Simulation summary

When Hf2VS2Se4 (space group Cm) (+2% equibiaxial strain in (001)) is calculated with rev-vdW-DF2, the density of states within about 0.2 eV of the Fermi energy is 0.535 states/eV per atom, the near-EF spin polarization is 83.35 %, the largest single-site spin moment (m_max) is 1.240 μ_B, the energy difference ΔE with respect to the unstrained lattice is 6.420 meV per atom and the average in-plane normal stress (+ tensile, − compressive) is 2.252 GPa.
We ran N12 on MgScGa (space group P63/mmc) and found that its density of states within about 0.2 eV of the Fermi energy is 0.269 states/eV per atom.
We ran r²SCAN+D3(BJ) on a 2D sheet of TaMoTe4 (space group Pmn21) (2 monolayers) and found that its density of states within about 0.2 eV of the Fermi energy is 0.418 states/eV per atom.
When Zr2Al3 (space group Fdd2) is calculated with LAK, the density of states within about 0.2 eV of the Fermi energy is 0.509 states/eV per atom.
When SrPd2Al (space group P63/mmc) is calculated with DFT-LDA, the density of states within about 0.2 eV of the Fermi energy is 0.435 states/eV per atom.
When the (101) face of TiTa4Mo5 (space group P4/mmm) (9.4 Å thin film) is calculated with optPBE-vdW (remark: doubtful), the density of states within about 0.2 eV of the Fermi energy is 0.944 states/eV per atom.
When Zr2TiNi (space group P4/mmm) is calculated with DFT-LDA, the density of states within about 0.2 eV of the Fermi energy is 0.938 states/eV per atom, the mean Fermi velocity ⟨vF⟩ is 3.002 10⁵ m/s, the shear modulus (VRH average) is 43.61 GPa, the Young's modulus (Voigt–Reuss–Hill average) is 118.0 GPa, the C11 is 209.7 GPa and the C12 is 85.81 GPa.
We ran r2SCAN meta-GGA on Nb2Al3 (space group P4/m) and found that its density of states within about 0.2 eV of the Fermi energy is 0.453 states/eV per atom.
We ran DFT-LDA on FeCo3Si2 (space group C2/m) and found that its density of states within about 0.2 eV of the Fermi energy is 1.055 states/eV per atom, its near-EF spin polarization is -46.88 % and its largest single-site spin moment (m_max) is 2.199 μ_B.
We ran AM05 on Rb2MoCl4Br2 (space group I4/mmm) and found that its density of states within about 0.2 eV of the Fermi energy is 0.690 states/eV per atom, its near-EF spin polarization is 100 % and its largest single-site spin moment (m_max) is 1.662 μ_B.
We ran SCAN on Zr4N5 (space group I4/m) (+1.6% equibiaxial strain in (001)) and found that its density of states within about 0.2 eV of the Fermi energy is 0.219 states/eV per atom.
When Pd2In3 (space group P-3m1) ([11-20] axis strained by +2%, remaining dimensions unchanged) is calculated with TASK, the density of states within about 0.2 eV of the Fermi energy is 0.269 states/eV per atom.
We ran r²SCAN-L on SnGeP2 (space group I-42d) and found that its density of states within about 0.2 eV of the Fermi energy is 0.185 states/eV per atom.
When TaMoC2 (space group R3m) is calculated with optB88-vdW, the density of states within about 0.2 eV of the Fermi energy is 0.392 states/eV per atom and the mean Fermi velocity ⟨vF⟩ is 4.938 10⁵ m/s.
When Cu2PbSe2Te (space group Imm2) is calculated with DFT-LDA, the density of states within about 0.2 eV of the Fermi energy is 0.607 states/eV per atom.
When PdNiCuIn (space group I-4m2) is calculated with HSE12, the density of states within about 0.2 eV of the Fermi energy is 0.202 states/eV per atom and the mean Fermi velocity ⟨vF⟩ is 12.14 10⁵ m/s.
We ran optB86b-vdW on Hf5Zn (space group P-62m) and found that its density of states within about 0.2 eV of the Fermi energy is 0.798 states/eV per atom.
When FeIrPt6 (space group I4/mmm) is calculated with r2SCAN meta-GGA, the density of states within about 0.2 eV of the Fermi energy is 0.721 states/eV per atom, the near-EF spin polarization is 10.22 % and the largest single-site spin moment (m_max) is 3.510 μ_B.
We ran rev-vdW-DF2 on Ni2AuIn (space group P4/mmm) (lattice fixed to that of Pd2AuIn) and found that its density of states within about 0.2 eV of the Fermi energy is 0.444 states/eV per atom and its largest single-site spin moment (m_max) is 0.000 μ_B.
We ran r2SCAN meta-GGA on U2OsC2 (space group I4/mmm) and found that its density of states within about 0.2 eV of the Fermi energy is 0.726 states/eV per atom and its largest single-site spin moment (m_max) is 0.866 μ_B.
We ran SCAN+rVV10 on Hf3ZrCN3 (space group Pmmm) and found that its density of states within about 0.2 eV of the Fermi energy is 0.281 states/eV per atom.
We ran vdW-DF2 on the (100) surface of Pt2Ag5 (space group C2/m) (8.9 Å film) (remark: doubtful) and found that its density of states within about 0.2 eV of the Fermi energy is 0.311 states/eV per atom.
When a (001) film of NiHfAs2 (about 13 Å thick (on the ordered crystal's own axes), with Bi for the outermost As) is calculated with optB86b-vdW, the density of states within about 0.2 eV of the Fermi energy is 0.432 states/eV per atom.
When NiAu2AgIn2 (space group R3m) is calculated with r²SCAN+rVV10, the density of states within about 0.2 eV of the Fermi energy is 0.503 states/eV per atom.
When Zr2FeSi2 (space group C2/m) is calculated with r2SCAN meta-GGA, the density of states within about 0.2 eV of the Fermi energy is 0.484 states/eV per atom.
We ran GGA-PBEsol on the (11-20) surface of Ru3Ir (space group P-6m2) (4.0 Å film) (remark: doubtful) and found that its density of states within about 0.2 eV of the Fermi energy is 1.589 states/eV per atom.
When the (110) face of TiWMoAl (space group F-43m) (4.4 Å thin film) is calculated with GGA-PBEsol, the density of states within about 0.2 eV of the Fermi energy is 1.062 states/eV per atom.
When LuYIn6 (space group P4/mmm) is calculated with LDA (VWN) (remark: doubtful), the density of states within about 0.2 eV of the Fermi energy is 0.400 states/eV per atom.
When the (010) surface of Y3RhPd2In2Sn (space group Amm2) (6.6 Å film) is calculated with r2SCAN meta-GGA, the density of states within about 0.2 eV of the Fermi energy is 0.753 states/eV per atom.
When NbWMoS6 (space group P3m1) (-1.5% uniaxial strain along [11-20]) is calculated with rev-vdW-DF2, the density of states within about 0.2 eV of the Fermi energy is 0.296 states/eV per atom.
When Co4Ti3Al (space group Im-3m) is calculated with PBEsol+SOC, the density of states within about 0.2 eV of the Fermi energy is 0.857 states/eV per atom, the largest single-site spin moment (m_max) is 0.638 μ_B and the max. abs. orbital moment on a single atom is 0.021 μ_B.
We ran PBEsol+D3(BJ) on Hg7Cu (space group Fmmm) and found that its density of states within about 0.2 eV of the Fermi energy is 0.329 states/eV per atom.